DFT results

Crystal & Symmetry & Theory & Remark & Result \\
\hline
LaO6PtSr2 & P21/c & r2SCAN & - & Cv (T = 50 K) 49 J/(mol K); Cv (T = 100 K) 108 J/(mol K); Cv (T = 200 K) 178 J/(mol K); Cv (T = 298 K) 209 J/(mol K); Cv (T = 600 K) 238 J/(mol K); Cv (T = 1000 K) 245 J/(mol K) \\
glassy Ni72N28 & - & r2SCAN & a learned potential made the glass & vibrational entropy at room temperature 3.09 k_B per atom; E_ZPE 52.6 meV atom⁻¹ \\
Ni6Sc2Si & P-3m1 & PBEsol+DMFT & - & electronic specific-heat coefficient γ 13.554 mJ/(mol K²) \\
Pd3Mg & I4/mmm & PBEsol+DMFT & - & electronic specific-heat coefficient γ 4.820 mJ/(mol K²) \\
La3Rh3Te4 & I-43d & r2SCAN & - & formation energy relative to the convex hull 54 meV atom⁻¹; cohesive energy 5.00 eV/atom; DOS(EF) 1.41 per eV per atom; band-structure Sommerfeld coefficient γ_band 33.1 mJ/(mol K²); ρ_calc 8.29 g/cc; heat of formation with spin-orbit effects included -1.275 eV/atom \\
glassy Si44C19O7H30 (2.209 g/cm3) & - & r2SCAN+rVV10 & a learned potential made the glass & vibrational entropy at room temperature 1.37 k_B per atom; E_ZPE 132 meV atom⁻¹ \\
CoLaSi3 & I4mm & r2SCAN & - & vib. entropy (50 K) 7.5 J/(mol K); vib. entropy (100 K) 33.5 J/(mol K); vib. entropy (200 K) 88.5 J/(mol K); vib. entropy (298 K) 131.0 J/(mol K); vib. entropy (600 K) 213.0 J/(mol K); vib. entropy (1000 K) 275.5 J/(mol K) \\
Ba2Ag3AuZn4 & P-4m2 & r2SCAN & - & formation energy relative to the convex hull 55 meV atom⁻¹; cohesive energy 2.48 eV/atom; DOS(EF) 0.42 per eV per atom; band-structure Sommerfeld coefficient γ_band 9.8 mJ/(mol K²); ρ_calc 7.60 g/cc; heat of formation with spin-orbit effects included -0.281 eV/atom \\